Computed values

Crystal; Space group; Case; Theory; Result
KLaHf2O6; Amm2; at 7.5 GPa; DFT (PBEsol); atomic volume 13.1 A^3/atom
Cu3VTe3S; R3m; holes; HSE06+SOC; "maximum PF/τ at 300 K 5.5 ×10¹⁰ W/(m K² s); maximum PF/τ at 600 K 17 ×10¹⁰ W/(m K² s); maximum PF/τ at 900 K 29 ×10¹⁰ W/(m K² s)"
UNi2Si2; I4/mmm; -; r2SCAN meta-GGA; "3p orbital population per Si atom (occupied states) 2.9; mean energy of the filled silicon 3p states measured from the Fermi level -3.70 eV"
Mn2Fe3Ge; P63/mmc; (10-12) surface; r2SCAN meta-GGA; surface energy γ 1.76 J/m2
MAB phase manganese aluminum boride; -; -; r2SCAN+rVV10; "calculated density 5.54 g/cm^3; ΔE vs. competing phases -10 meV atom⁻¹; E_coh 5.07 eV per atom; Fermi-level density of states 0.36 per eV per atom"
SrCa2Al9; R-3m; -; r2SCAN meta-GGA; "Sr 4d contribution to N(EF) in states per eV per Sr atom 0.48; Ca 3d contribution to N(EF) in states per eV per Ca atom 0.34; Al 3p contribution to N(EF) in states per eV per Al atom 0.31"
BaCuZn2; R-3m; -; r2SCAN meta-GGA; "color coordinate L* 85; redness (a*) -6; CIE 1976 b* coordinate 24; C* (CIELAB color) 25"
C10H6O2N2F6; P-1; -; r2SCAN+rVV10; "principal component of the electric field gradient at the oxygen site -15.0 ×10²¹ V/m²; (Vxx − Vyy)/Vzz at the O site 0.27; modulus of the oxygen nuclear quadrupole coupling e²Qq/h 9.31 MHz; maximum oxygen nuclear quadrupole resonance (NQR) frequency 2.75 MHz; principal component of the electric field gradient at the nitrogen site -6.29 ×10²¹ V/m²; (Vxx − Vyy)/Vzz at the N site 0.43"
Y3Ru2Rh; P4/mmm; -; r2SCAN meta-GGA; ρ × λ (worst axis) 13.0 ×10⁻¹⁶ Ω m²
double perovskite Y2CoMnO6; -; -; r2SCAN+U; "mean net atomic charge of Y from Bader analysis 2.25 e; mean net atomic charge of Co from Bader analysis 1.40 e; mean net atomic charge of Mn from Bader analysis 1.97 e; mean net atomic charge of O from Bader analysis -1.31 e"
ScAlIrO6; P-31c; -; r2SCAN meta-GGA; largest magnetic moment from the spin density integrated over an atomic sphere 1.05 Bohr magnetons
Na2CuF4; P21/c; -; r2SCAN meta-GGA; "bulk-to-shear modulus ratio 2.03; longitudinal sound velocity 4.94 km/s; shear sound velocity 2.69 km/s; average sound velocity 3.00 km/s; Debye characteristic temperature 390 K; minimum lattice thermal conductivity 1.1 W/(m·K)"